Simulation summary

With r2SCAN, we obtain for CaAlO(BO₃) (space group Ccc2, no. 37) (T/K = 600) a median free path (heat carriers) of 8.5 nm, a median speed (heat carriers) of 3.3 km/s and a median lifetime (heat carriers) of 2.4 ps.
Calculations on Cu₄MgNb₂Te₈ (space group C2, no. 5) (temperature: 600, bands: hse06, carriers: holes, doping: 19) with strained cells' levels (r2SCAN, without spin-orbit coupling) yield a holes' deformation potential of 0.6 eV.
With r2SCAN, we obtain for BaLaB₁₂ (space group P4/mmm, no. 123) a plasma frequency of 4.10 eV, a rms Fermi velocity of 9.22 ×10⁵ m/s, a resistivity times mean free path of 27.3 ×10⁻¹⁶ Ω m², a lowest plasma frequency of 3.61 eV, a highest plasma frequency of 4.33 eV and a resistivity times mean free path along best axis of 24.7 ×10⁻¹⁶ Ω m².
With r2SCAN, we obtain for Rb₂Hg₇ (space group P3̄m1, no. 164) a superconducting gap of 0.27 meV, a gap spread of 91 %, a London penetration depth of 78 nm, a coherence length of 280 nm, a Sommerfeld coefficient with phonon enhancement of 12 mJ/(K² mol of formula units) and a states of both spins at Fermi level of 0.30 per eV per atom.